First-principles data

- Mg2Co3Ga [R-3m]: SevenNet-l3i5 (machine-learned potential) isotropic shear modulus μ (Hill approximation) 40.18 GPa, Young's modulus E in the Hill approximation 106.8 GPa, c11 164.7 GPa, c12 77.25 GPa, c13 72.75 GPa, c33 163.3 GPa
- Ga₂SiS [I4̄2d]: r²SCAN+SOC intrinsic σ/τ along the a axis at 900 K 0.00073 ×10¹⁸ per Ω m s, conductivity-to-relaxation-time ratio (undoped, c direction, 900 K) 0.00087 ×10¹⁸ per Ω m s
- ScPtSi [Pnma]: DFT (r2SCAN) volume-normalized absorption cross section of a small nanosphere in water (400–700 nm) 16 μm²/μm³, volume-normalized absorption cross section of a small nanosphere in water (700–1350 nm) 7.1 μm²/μm³
- K₂ZnSnBr₆ [R3]: r²SCAN+rVV10 valence-band separation Ev1 − Ev2 1.11 eV
- BaMgSi [P4/nmm]: r²SCAN+rVV10 formation energy from the elements -0.5 eV/atom
- SrO-terminated SrTiO₃(001) (cubic perovskite type)–Cd(0001) interface: r²SCAN+rVV10 (remark: this method failed a lab check: a work of adhesion's change between two substrates) ideal work of separation 0.63 J/m2, Wad (capped at 2γ_metal) 0.63 J/m2, Young's contact angle 68 °
- Cs3LiTi7O16 [P1], O vacancy, site 1a at 0.15 0.44 0.23: DD-RSH-CAM (remark: further charges may be stable) transition level ε(2+/+) measured from the VBM 4.20 eV, transition level ε(2+/+) measured down from the CBM 2.07 eV
- C₆H₁₂K₂MnN₈O₁₆ [P1̄]: r²SCAN+U+rVV10 ⟨q_Bader⟩(K) 0.89 e, ⟨q_Bader⟩(Mn) 1.62 e, ⟨q_Bader⟩(C) 0.89 e, ⟨q_Bader⟩(O) -0.91 e, ⟨q_Bader⟩(N) -0.21 e, ⟨q_Bader⟩(H) 0.63 e
- Mg₄PdAg [P4/mmm]: N12 min. optical phonon freq. at Γ (imag. as negative) 70.98 cm^-1
- Eu2IrGa3 [P63/mmc]: DFT (r2SCAN) CIELAB lightness 76, redness (a*) -2, CIELAB b* (+ yellow, − blue) 4, chroma in the CIE L*a*b* colour space 4
- Hg₃Se₂Te [C222]: DFT (r2SCAN) min. optical phonon freq. at Γ (imag. as negative) 12.20 cm^-1
- Ac₄CuO₇ [C2/m]: hybrid DFT (HSE06) calculated direct gap Eg^dir 3.15 eV, calculated Eg^SOC 3.03 eV
- Ta₃VN₄ [P6̄m2]: hybrid DFT (HSE06) calculated Eg 0.0 eV
- LaCo2Ni3 [Pmma]: DFT (r2SCAN) 3d-projected electron count per Ni site in the occupied bands 8.8, Ni 3d-band center vs. EF (occupied states) -2.06 eV
- Ba2HfSe2S2 [I4/mmm], N on Se's site: r²SCAN+rVV10 with HSE06 band edges (remark: further charges may be stable) unpaired electron number in the q = 0 state 1, unpaired electron number in the q = -1 state 0.00
- Pm(SeO₃)Cl [Pnma]: r²SCAN shifted to the HSE06 gap RI (long-wavelength limit) 1.78, electronic dielectric constant 3.16, RI at 589 nm 1.81, zero-frequency electronic birefringence Δn(0) 0.096, Δn(589 nm) 0.104, V-number 40